Computed values

At the r2SCAN level, YbCd2 (P63/mmc) shows a unit cell volume (12 atoms) of 289.8 Å³.
At the r2SCAN level, the hafnium zirconium sulfide HfZr3S8 (P1, No. 1) shows a volume of the unit cell of 246.4 Å³ and a number of formula units Z of 1.
At the r2SCAN level, the vanadium oxide V7O12 (R-3, No. 148) shows a unit cell volume (hexagonal axes) of 546.1 Å³ and a number of atoms in the cell of 57.
At the PBEsol level, the Ti-Ta-W-Co compound TiTaWCo9 (P4mm, No. 99) shows a cell volume V of 134.5 Å³ and a number of formula units Z of 1.
At the r²SCAN-L level, As1 Ba1 Ge1 (P-6m2, No. 187) shows a cell volume (Z = 1) of 87.39 Å³.
According to PET-OMat-S (machine-learned potential), the tantalum niobium indium carbide TaNbInC (P-6m2, No. 187) has a conventional cell volume (8 atoms) of 127.8 Å³.
According to PBEsol, Cu2CdIn2Se5 (Cm) has a unit cell volume of 497.0 Å³ and a number of atoms in the cell of 20.
According to SCAN, MnCdAl4O8 (F-43m) has a cell volume V of 567.3 Å³ and a number of formula units Z of 4.